Simulation summary

## RbAg₂CuBr₄ in #31
r²SCAN+rVV10 results
conventional cell volume (Z = 2): 448.0 Å³

## Cs₂SnF₆ in #225
SevenNet-l3i5 (machine-learned potential) results
conventional cell volume: 817.8 Å³
number of atoms in the cell: 36

## LaInO₃ in #11
r2SCAN results
conventional cell volume: 163.2 Å³
number of formula units Z: 2

## Fe8Sb in R-3
r2SCAN results
conventional cell volume (hexagonal axes, 27 atoms): 341.0 Å³
volume per atom: 12.63 Å³

## TaN in P-62m
LDA results
conventional cell volume (Z = 3): 66.07 Å³
volume per atom: 11.01 Å³

## Bi₃SbSeTe₅ in #160
r²SCAN+D3(BJ) results
conventional cell volume (hexagonal axes): 999.1 Å³
number of formula units Z: 3

## NiPt₃ in #166
PBEsol results
conventional cell volume (hexagonal axes, Z = 3): 167.8 Å³
volume per atom: 13.98 Å³

## Tl₃Br₂I in #187
PET-OMAD-S (machine-learned potential) results
conventional cell volume (Z = 1): 221.4 Å³

## CrNi₂Al in #225
r2SCAN results
conventional cell volume (16 atoms): 192.8 Å³

## Nb₃IrRu₂ in #123
PET-OMat-S (machine-learned potential) results
conventional cell volume (6 atoms): 97.21 Å³
volume per atom: 16.20 Å³

## CoZn₃Te₄ in #111
HSE06 results
conventional cell volume: 230.6 Å³
number of atoms in the cell: 8

## InAlO₃ in #194
PBEsol results
conventional cell volume (10 atoms): 109.3 Å³
volume per atom: 10.93 Å³

## CaVO₂ in #166
r²SCAN+U results
conventional cell volume (hexagonal axes): 139.3 Å³
number of formula units Z: 3
volume per atom: 11.61 Å³

## Ir₂Rh in #123
PBEsol results
conventional cell volume: 83.19 Å³
number of atoms in the cell: 6

## Fr2K2OBr2 in I4/mmm
PBEsol results
conventional cell volume: 501.7 Å³
number of atoms in the cell: 14

## CeHg in #221
PET-OMat-S (machine-learned potential) results
conventional cell volume: 60.55 Å³
number of formula units Z: 1
volume per atom: 30.27 Å³

## Li₂PbF₆ in #162
LDA results
conventional cell volume: 96.93 Å³
number of atoms in the cell: 9

## Sr₂Ni₃Sb₄ in #115
r2SCAN results
conventional cell volume (9 atoms): 208.3 Å³

## Ba3HfSn2O9 in P-3m1
vdW-DF3-opt1 results
conventional cell volume (Z = 1): 213.9 Å³

## Ta₅Pd₂ in #139
MACE-MPA-0 (machine-learned potential) results
conventional cell volume (Z = 2): 241.8 Å³

## LuTiSi₂O₇ in #15
r2SCAN results
conventional cell volume (44 atoms): 520.9 Å³

## Ta₃C₂ in #164
PBEsol results
conventional cell volume (Z = 1): 63.08 Å³

## InSb in #59
PET-OMAD-S (machine-learned potential) results
conventional cell volume: 106.6 Å³
number of atoms in the cell: 4

## delafossite LaCuO₂ in #166
rev-vdW-DF2 results
conventional cell volume (hexagonal axes): 217.1 Å³
number of formula units Z: 3
volume per atom: 18.09 Å³